Simulation summary

r2SCAN+rVV10 predicts that P-3m1 CaMg2Sb2(0001) on P63/mmc MoSe2(0001), fit 2 has a work of separation of 0.423 J/m², a shortest distance across of 2.83 Å and an interface dipole of -0.629 eV.
r2SCAN+U gives monoclinic nickelous oxalate (NiC2O4) (P2_1/c) an energy above hull of 88 meV/atom and a density of 3.54 g/cm³.
r2SCAN shifted to the HSE06 gap gives L21 Ru2TiSn a direct absorption at 589 nm of 29 per μm and an efficiency of an ideal solar cell 0.5 μm thick by direct absorption of 21.6 %.
r²SCAN gives orthorhombic BaLaAg10 (Pmmm) a states at the Fermi level per eV per atom of its element (Ba 5d) of 0.74, a states at the Fermi level per eV per atom of its element (La 5d) of 1.46, a states at the Fermi level per eV per atom of its element (La 4f) of 0.098 and a states at the Fermi level per eV per atom of its element (Ag 4d) of 0.060.
HSE06 predicts that the (010) surface of Sc2RhGeSi (C2/m) (8.0 Å film) has a work function of 4.14 eV.
r2SCAN+U predicts that LiBa4U3O12 (Im-3m) has a volume of 16.6 Å³ per atom.
r2SCAN + SOC predicts that electrons in monoclinic PZT 75/25 (Pb4Zr3TiO12) (Pm) has a highest power factor over relaxation time (300 K) of 11 ×10¹⁰ W/(m K² s), a highest power factor over relaxation time (600 K) of 25 ×10¹⁰ W/(m K² s) and a highest power factor over relaxation time (900 K) of 32 ×10¹⁰ W/(m K² s).
TM gives cubic HfAuGa (F-43m) (biaxially strained by +3% in the (001) plane, cell otherwise fixed) an energy relative to the unstrained cell of 30.72 meV/atom and a mean in-plane stress, positive in tension of 7.894 GPa.